Computed values

r2SCAN + spin-orbit coupling gives p-type carriers in cubic double perovskite AlO6SbSr2 a Seebeck coefficient at 600 K (doping 1e+18 per cm³) of 792 μV/K, a Seebeck coefficient at 600 K (doping 1e+19 per cm³) of 593 μV/K, a Seebeck coefficient at 600 K (doping 1e+20 per cm³) of 396 μV/K and a Seebeck coefficient at 600 K (doping 1e+21 per cm³) of 203 μV/K.